Task: estimate the r²SCAN+rVV10 result for Tl3Ca2NpTe6 (space group C2/m).
Answer: volume 34 Å³/atom

Q: What does hybrid DFT (HSE06) give for AgAu6Zn2Al (space group P4mm)?
A: The theoretical band gap is 0.0 eV.

Q: What does r²SCAN + spin-orbit coupling give for Sc2MnGa3 (space group P63/mmc)?
A: The magnetic anisotropy constant is 0.17 MJ/m³, the magnetic anisotropy energy is 0.11 meV per magnetic atom, the magnetic anisotropy field is 1.7 T, the magnetic hardness parameter is 1.87, the bound on the energy product is 12 kJ/m³ and the spin magnetisation is 0.24 T.

Q: What does DFT (r2SCAN) give for CuPt8La3 (space group R3m, #160)?
A: The nearest neighbours (Pt–Pt) is 2.70 Å, the nearest neighbours (Pt–Cu) is 2.76 Å and the nearest neighbours (La–Pt) is 3.03 Å.

Task: estimate the hybrid DFT (HSE06) result for HfY3Na3Se8 (space group R-3m, #166).
Answer: theoretical band gap 2.3 eV

Task: estimate the HSE06 + spin-orbit coupling result for ordered SnSe0.5S0.5 (space group Pmn21, #31).
Answer: undoped Seebeck coefficient (a, 900 K) 38 μV/K, undoped Seebeck coefficient (b, 600 K) -968 μV/K, undoped Seebeck coefficient (b, 900 K) -739 μV/K, undoped Seebeck coefficient (c, 600 K) -240 μV/K and undoped Seebeck coefficient (c, 900 K) -195 μV/K

Q: What does DFT (r2SCAN) give for PdCo3Cu2Se8 (space group R3m, #160)?
A: The absorption of a small sphere in water (400 to 700 nm) is 18 μm²/μm³ and the absorption of a small sphere in water (700 to 1350 nm) is 6.6 μm²/μm³.

Q: What does DFT (PBEsol) give for ordered In0.8Al0.2N (space group Imm2, #44) (+2.4% axial strain in the [010] direction)?
A: The lowest optical phonon at the zone centre (negative if imaginary) is 81.95 cm⁻¹.

Task: estimate the DFT (r2SCAN) result for GaCu2EuSr2O7 (space group Ima2, #46).
Answer: bulk over shear modulus 2.01, longitudinal sound speed 5.79 km/s, transverse sound speed 3.17 km/s, mean sound speed 3.53 km/s, Debye temperature 446 K and minimum lattice thermal conductivity 1.2 W/(m K)

Task: estimate the DFT (r2SCAN) result for In4CdSb4S (space group R3m, #160).
Answer: lowest optical phonon at the zone centre (negative if imaginary) 25.05 cm⁻¹, mean lattice thermal conductivity at 300 K 4.452 W/(m K), lattice thermal conductivity across the c axis at 300 K 4.683 W/(m K) and mean lattice thermal conductivity at 300 K with a single isotope of each element 4.468 W/(m K)

Q: What does r²SCAN+rVV10 shifted to the HSE06 gap give for PaIn2Br4Cl2 (space group C2/m, #12)?
A: The refractive index at long wavelengths is 1.96, the electronic permittivity is 3.83, the refractive index at 589 nm is 2.01, the birefringence at long wavelengths is 0.037, the birefringence at 589 nm is 0.043 and the Abbe number is 26.

Q: What does hybrid DFT (HSE06) give for CaBaPH (space group P63mc, #186)?
A: The theoretical smallest direct gap is 2.488 eV.

Task: estimate the r²SCAN+U shifted to the HSE06 gap result for VGaF6 (space group R-3, #148).
Answer: refractive index at long wavelengths 1.50, electronic permittivity 2.26, refractive index at 589 nm 1.52, birefringence at long wavelengths 0.000, birefringence at 589 nm 0.000 and Abbe number 69

Task: estimate the r²SCAN+rVV10 result for AlY3Te6 (space group Cmc21, #36).
Answer: distance to the next valence band 0.11 eV

Task: estimate the DFT (PBEsol) result for CoSi (space group Pnma, #62).
Answer: lowest optical phonon at the zone centre (negative if imaginary) 143.4 cm⁻¹

Task: estimate the r²SCAN+rVV10 result for Li3BiBr6 (space group C2).
Answer: hole mass (at 7° from the normal to the bc plane) 1.0 m_e, hole mass (at 7° from c) 1.8 m_e and hole mass (along b) 2.5 m_e

Task: estimate the DFT (r2SCAN) result for Al3CrHf3Ge2 (space group P-62m, #189).
Answer: quadrupole coupling size (Cr) 3.21 MHz, highest NQR line (Cr) 1.60 MHz, field gradient Vzz (Al) -2.47 ×10²¹ V/m², field gradient's asymmetry (Al) 0.48, quadrupole coupling size (Al) 8.76 MHz and highest NQR line (Al) 2.52 MHz

Q: What does r²SCAN with HSE06 band edges give for N on S's site in NdSF (space group P4/nmm) (remark: further charges may be stable)?
A: The zero phonon line (hole capture at charge -1) is 1.21 eV and the classical barrier to nonradiative capture (hole capture at charge -1) is 0.01 eV.

Q: What does DFT (r2SCAN) give for InPdRuZr (space group F-43m, #216)?
A: The plasma frequency is 4.51 eV, the rms Fermi velocity is 4.24 ×10⁵ m/s and the resistivity times mean free path is 10.9 ×10⁻¹⁶ Ω m².

Q: What does DFT (r2SCAN) give for LaIrGeN (space group P4/nmm)?
A: The field gradient Vzz (N) is 0.74 ×10²¹ V/m², the field gradient's asymmetry (N) is 0.00, the quadrupole coupling size (N) is 0.366 MHz and the highest NQR line (N) is 0.274 MHz.

Task: estimate the DFT (r2SCAN) result for Cu5Pd5Sr2 (space group Pmmm, #47).
Answer: colour CIELAB (L*) 81, colour CIELAB (a*) 0.00, colour CIELAB (b*) 1 and colour CIELAB (C*) 1

Q: What does r²SCAN+U give for SrNi2F8 (space group C2) (at 600 K)?
A: The frequency below which heat is carried in 100 nm grains (50%) is 61 cm-1 and the frequency below which heat is carried in 100 nm grains (90%) is 375 cm-1.

Task: estimate the DFT (r2SCAN) result for In5RhLa (space group P4/mmm, #123).
Answer: highest phonon energy 23 meV

Task: estimate the r²SCAN+rVV10 result for ordered La2Br2.5Cl0.5 (space group C2/m, #12).
Answer: width of hyperbolic range 0.15 eV and mean interband ε2 from 800 to 2500 nm 18